Calculated properties

corundum-type Ga2O3, O_i center by DD-RSH-CAM -> zero-phonon line (ZPL) for electron capture at q = +1 3.59 eV, relaxation energy for electron capture in charge state +1 1.77 eV, mean energy of the phonons coupled to electron capture by a center of charge +1 104 meV, lower bound on the electron–phonon coupling strength (Huang–Rhys S) for electron capture at defect charge +1 17.0, classical energy barrier to non-radiative electron capture by the defect in charge state +1 0.47 eV, luminescence band maximum for radiative capture of an electron by the defect with charge +1 1.83 eV
MgMnF5 (P-1, no. 2), at 300 K by r2SCAN+U -> third- to second-order force ratio F_3/F_2 in percent at classical thermal displacements 19, 4ph percentage of the scattering rate of heat-carrying modes 18, Wigner coherence term as a percentage of total κ_L 22
In0.25Ga0.75N/GaN(0001) heterostructure with an interfacial N atom replaced by Se, 2.85×10¹⁴ per cm² by HSE06 -> segregation energy from bulk GaN -0.49 eV, segregation energy from bulk In0.25Ga0.75N -0.13 eV, dopant energy in bulk In0.25Ga0.75N relative to bulk GaN -0.36 eV
NiInBi (F-43m, no. 216) by r2SCAN -> compression modulus 82 GPa